DFT results

r²SCAN predicts that Rb3RhH6 in Fm-3m, no. 225 has a calculated band gap of 3.41 eV. HSE predicts that Li4CuCl5 in P63mc, no. 186 has a calculated band gap of 3.79 eV. HSE predicts that Ba2AuTaO6 in I4/mmm, no. 139 has a calculated band gap of 2.36 eV. r2SCANh predicts that Sb6O13 in Imm2, no. 44 has a calculated band gap of 3.31 eV. HSE gives Li12Te5I2 in R-3m, no. 166 a calculated band gap of 3.37 eV. As measured, unstrained MgO (Fm-3m) has a band gap of 7.7 eV (approximate). GGA-PBEsol gives wurtzite magnesium oxide (using the ZnO cell parameters) a calculated band gap of 3.63 eV. When bulk Ga0.5In0.5P (CuPt-ordered, R3m) is measured, the band gap is 1.85 eV (298 K, ordered alloy, smallest gap observed). GGA-PBEsol gives the (11-20) surface of CuPt-ordered InGaP2 (4.1 Å slab) a calculated band gap of 1.92 eV. DD-RSH-CAM with spin-orbit coupling gives PbMg(CO3)2 in R-3 a calculated band gap of 6.99 eV. HSE gives Hf5Sn2Te3Se9 in Cm, no. 8 a calculated band gap of 0.33 eV. GGA-PBE gives Ce2SbN2 in I4/mmm, no. 139 a calculated band gap of 0.00 eV. GGA-PBEsol gives rhombohedral potassium niobate in R3m, no. 160 ((0001) biaxial strain, ε∥ = -2.25%, ε⊥ = 0) a calculated band gap of 1.91 eV. r2SCAN+rVV10 gives Na3ThCl7 in P63mc, no. 186 a calculated band gap of 4.41 eV. HSE gives LiBa4AsSe3 in P3m1, no. 156 a calculated band gap of 1.82 eV. GW (G0W0@PBE) predicts that SnSiC2 in P63mc, no. 186 (uniaxial [0001] strain of -1.5%) has a calculated band gap of 1.80 eV. r²SCAN predicts that PaAsTe in P4/nmm, no. 129 has a calculated band gap of 0.00 eV. GGA-PBEsol gives Ta2O4Te in C2/m, no. 12 (under an applied pressure of 6 GPa) a calculated band gap of 0.00 eV.